* Ca₂YSbO₆ (#146): r²SCAN energy above the ground-state hull 22 meV atom⁻¹, cohesion energy 5.71 eV atom⁻¹, ρ 4.77 g/cm³, formation energy per atom including spin-orbit coupling -2.919 eV atom⁻¹
* BaHgF₆ (#166): r²SCAN energy above the ground-state hull 0.0 meV atom⁻¹, cohesion energy 3.22 eV atom⁻¹, ρ 6.03 g/cm³, formation energy per atom including spin-orbit coupling -2.260 eV atom⁻¹
* CuH₂P₂O₇ (#15): r²SCAN+rVV10 energy above the ground-state hull 14 meV atom⁻¹, cohesion energy 4.77 eV atom⁻¹, ρ 3.19 g/cm³
* MnNb₃(PO₄)₆ (#1): r²SCAN+U energy above the ground-state hull 0.0 meV atom⁻¹, ρ 3.14 g/cm³